Calculated properties

* Sb<sub>4</sub>AlN<sub>3</sub>As<sub>2</sub> (Cm): DFT-PBEsol unit cell volume 403.9 Å³, number of formula units Z 2, volume per atom 20.19 Å³
* EuIn<sub>2</sub>As<sub>2</sub> (P6<sub>3</sub>/mmc): r2SCAN+rVV10 volume of the unit cell (10 atoms) 273.5 Å³, volume per atom 27.35 Å³
* BaCd<sub>2</sub>P<sub>2</sub> (P-3m1): DFT-PBEsol unit cell volume 123.8 Å³, number of atoms in the cell 5, volume per atom 24.75 Å³
* TaOsIr (Pnma): DFT-PBE volume of the unit cell 186.5 Å³, number of atoms in the cell 12
* CaMgTeSO<sub>8</sub> (P3m1): PET-OMat-S (machine-learned potential) unit-cell volume (Z = 1) 175.0 Å³, volume per atom 14.58 Å³
* CdGa2SiO6 (P-6m2): SevenNet-l3i5 (machine-learned potential) volume of the conventional unit cell (Z = 1) 123.6 Å³
* ZrTiSe<sub>2</sub>Te<sub>2</sub> (P-3m1): rev-vdW-DF2 unit cell volume (12 atoms) 311.5 Å³
* ScGa2AlN4 (Amm2): mBEEF unit-cell volume (16 atoms) 189.9 Å³
* TlSiP (R3m): PET-OMat-S (machine-learned potential) cell volume (hexagonal axes, 18 atoms) 457.7 Å³, volume per atom 25.43 Å³
* V<sub>2</sub>Te (P4/nmm): DFT (LDA) unit cell volume (6 atoms) 105.1 Å³
* Y<sub>9</sub>In<sub>3</sub>O<sub>2</sub> (P-3m1): DFT-r2SCAN unit cell volume 335.7 Å³, number of formula units Z 1
* GeSb<sub>2</sub>P<sub>2</sub>I<sub>2</sub> (R3m): PET-MAD-S 1.6 (machine-learned potential) unit-cell volume (hexagonal axes) 577.6 Å³, number of atoms in the cell 21
* UPtGe (R3m): DFT-r2SCAN unit-cell volume (hexagonal axes, Z = 3) 202.9 Å³
* HfRu2Ge (Fm-3m): DFT-PBEsol cell volume 236.9 Å³, number of atoms in the cell 16, volume per atom 14.81 Å³
* Rb<sub>4</sub>PtP<sub>2</sub> (C2/m): DFT-r2SCAN unit-cell volume (Z = 2) 531.3 Å³
* VMo<sub>2</sub>N<sub>3</sub> (P-3m1): DFT-PBEsol volume of the unit cell (Z = 2) 111.8 Å³
* Ca<sub>3</sub>F<sub>2</sub>Br<sub>4</sub> (I4/mmm): DFT-PBE unit-cell volume 623.6 Å³, number of formula units Z 2
* Lu<sub>3</sub>PbC (Pm-3m): DFT-r2SCAN unit-cell volume 108.2 Å³, number of atoms in the cell 5
* Pt<sub>2</sub>PdTeSe<sub>5</sub> (Cm): rVV10 unit cell volume 402.5 Å³, number of atoms in the cell 18
* D022-TiGa<sub>3</sub>: DFT-PBEsol conventional cell volume (8 atoms) 121.6 Å³
* CaNiRuGe<sub>2</sub> (I-4m2): DFT-r2SCAN unit cell volume 171.2 Å³, number of formula units Z 2
* γ-molybdenum monocarbide: DFT-PBEsol conventional cell volume 20.35 Å³, number of formula units Z 1
* Ba<sub>15</sub>EuNi<sub>16</sub>O<sub>32</sub> (Pm): HSEsol unit cell volume 999.7 Å³, number of atoms in the cell 64, volume per atom 15.62 Å³
* Ni<sub>8</sub>PdP<sub>2</sub> (P-1): DFT-r2SCAN volume of the unit cell 122.5 Å³, number of formula units Z 1